defect chalcopyrite Ga2HgTe4 | r2SCAN+rVV10 | energy to give off solid Te: 0.39 eV per Te atom | mass that the first step gives off as Te: 30.0 %